DFT results

r2SCAN+U predicts that monoclinic BaSr2Y2Cu2PtO10 in C2/m has a density of 6.47 g/cm³ and an energy above competing phases of 42 meV/atom.
PET-OMat-S (machine-learned potential) gives karelianite (vanadium sesquioxide) ((10-10) plane strained biaxially by -1.2%) a lowest optical phonon at the zone centre (negative if imaginary) of 213.2 cm⁻¹.
HSE06+D3(BJ) predicts that P substituting for S (next to 2 Hf and 1 Zr) in HfZr2S3Te3 in P1 (1 in 12) has a density of states within about 0.4 eV of the Fermi level of 0.106 states/eV per atom.
HSE06 predicts that Ba2BiTaO6 in C2/m (+3% biaxial strain in the (010) plane) has a lattice constant a of 10.75 Å, a lattice constant b of 5.892 Å, a lattice constant c of 6.276 Å, a density of 7.779 g/cm³, a mean distance to the nearest neighbour of 2.196 Å and a shortest distance from Ba to its first shell of neighbours of 2.789 Å.